Calculated properties

With r2SCAN+rVV10 with HSE06 band edges, we obtain for As on Sn's site in Ca5Sn2As6 (Pbam) a zero phonon line (hole capture at charge -1) of 0.50 eV, a relaxation energy (hole capture at charge -1) of 0.20 eV, a mean phonon energy (hole capture at charge -1) of 20 meV, a lower bound on the Huang Rhys factor (hole capture at charge -1) of 9.8, a classical barrier to nonradiative capture (hole capture at charge -1) of 0.11 eV and an emission peak if radiative (hole capture at charge -1) of 0.30 eV.
With r2SCAN+rVV10 with HSE06 band edges, we obtain for a nitrogen-on-sulfur substitution in Nb2PS10 (P2_12_12, No. 18) (Wyckoff site 4c, atomic coordinates 0.06, 0.62, 0.4) a zero phonon line (electron capture at charge 0) of 1.32 eV, a relaxation energy (electron capture at charge 0) of 0.12 eV, a mean phonon energy (electron capture at charge 0) of 50 meV and an emission peak if radiative (electron capture at charge 0) of 1.20 eV.